First-principles data

When YSc₂N₃ [Immm] is calculated with DFT (PBEsol), the conventional cell volume is 147.1 Å³ and the number of atoms in the cell is 12. When Co₅Ca [P6/mmm] is calculated with DFT (PBE), the cell volume (Z = 1) is 83.88 Å³ and the volume per atom is 13.98 Å³. We ran DFT (r2SCAN) on rock-salt ZnS and found that its conventional cell volume is 129.8 Å³, its number of atoms in the cell is 8 and its volume per atom is 16.23 Å³. We ran PET-OMat-S (machine-learned potential) on TiWHf₂O₈ [C222] and found that its conventional cell volume (Z = 2) is 323.2 Å³. When Pb₂Ag₃CuTe₆ [P1] is calculated with PET-MAD-S 1.6 (machine-learned potential), the conventional cell volume (12 atoms) is 401.9 Å³. We ran CHGNet 0.3.0 (machine-learned potential) on orthorhombic TaLaO₄ and found that its unit cell volume (24 atoms) is 338.6 Å³ and its volume per atom is 14.11 Å³. We ran LAK on empressite (AgTe) (remark: it relaxed far from the starting structure) and found that its unit cell volume is 969.9 Å³ and its number of formula units Z is 16. We ran r²SCAN+rVV10 on α-SrCN₂ and found that its cell volume V is 262.7 Å³ and its number of atoms in the cell is 16.